Simulation summary

Compound  Space group  Case  Theory  Remark  Result
Y3Sc  Pmm2  -  r2SCAN  -  unscreened plasma energy of free electrons 2.71 eV; least unscreened plasma energy over polarisations 2.20 eV; lowest plasmon 11.92 eV; plasmonic quality −ε1/ε2 at 633 nm 0.01; sunlight absorbed by an opaque piece 45 %; daylight through a 10 nm film 26 %
SrCu2Ga  Pmmn, #59  -  r2SCAN  -  daylight through a 10 nm film 41 %; width of hyperbolic range 0.21 eV; mean interband ε2 from 800 to 2500 nm 29
K3Tm3US8  R-3m, #166  -  r2SCAN+rVV10  4f levels left out  energy above hull 16 meV/atom; density 4.67 g/cm³; net moment without 4f moments 0.00 μB per formula unit
TaNb14Au  P4/mmm, #123  -  r2SCAN  -  plasma frequency 6.14 eV; rms Fermi velocity 5.50 ×10⁵ m/s; resistivity times mean free path 7.52 ×10⁻¹⁶ Ω m²; lowest plasma frequency 6.11 eV; highest plasma frequency 6.20 eV; resistivity times mean free path along best axis 7.41 ×10⁻¹⁶ Ω m²
SrDy2S4  Pnma, #62  600 K  r2SCAN  -  frequency below which heat is carried (50%) 41 cm-1; frequency below which heat is carried (90%) 104 cm-1
CaPb3Te4  Pm-3m  temperature: 600, bands: hse06, carriers: holes, doping: 19  strained cells' levels (r2SCAN, without spin-orbit coupling)  -  holes' deformation potential 2.3 eV
amorphous Ge21Si40Te39 (at.%)  -  -  r2SCAN+rVV10  a learned potential made the glass  density 4.40 g/cm³
LaRhAgGa2  P4/nmm  -  r2SCAN  -  electrons per atom (filled shells, La 5d) 2.0; band centre from the Fermi level (filled shells, La 5d) -2.52 eV; electrons per atom (filled shells, La 4f) 0.2; band centre from the Fermi level (filled shells, La 4f) -1.72 eV; electrons per atom (filled shells, Rh 4d) 8.3; band centre from the Fermi level (filled shells, Rh 4d) -2.62 eV
AgCuIn2Se4  I-42m, #121  -  r2SCAN+rVV10  -  wavelength (dip in reflectance) 500 nm; reflectance (dip in reflectance) 24 %
VCr2Ge  Ama2, #40  -  r2SCAN  -  calculated band gap 0.00 eV
Al5N2AsSb2  R3m, #160  -  PBEsol  -  formation energy -0.30 eV/atom
Li2CdSiS4  Pmn21  Si on Li's site, in the growth that favours it most  r2SCAN with HSE06 band edges  -  formation energy with Fermi level at valence band top (charge +3) -3.17 eV; formation energy with Fermi level at valence band top (charge +2) -1.35 eV; formation energy with Fermi level at valence band top (charge +1) 0.23 eV; formation energy with Fermi level at valence band top (charge 0) 3.09 eV; formation energy with Fermi level at valence band top (charge -1) 6.21 eV
WC-type NbN  P-6m2, #187  dilute limit of Au doping  r2SCAN  it replaces Nb; with a chemical potential of -1.63 eV for the replaced atom  heat of solution from its element 4.12 eV
Hf0.952Cr0.048Se2  P-3m1  random alloy  r2SCAN+rVV10  -  volume 24.9 Å³/atom
Ba2Ta2TeO10  Pbca, #61  -  r2SCAN  -  bulk over shear modulus 1.74; longitudinal sound speed 4.71 km/s; transverse sound speed 2.69 km/s; mean sound speed 2.99 km/s; Debye temperature 360 K; minimum lattice thermal conductivity 0.92 W/(m K)
Ag3Cu4F12  I4/mmm, #139  -  r2SCAN  -  log moment slope with log volume -0.05; hydrostatic bulk modulus 91.5 GPa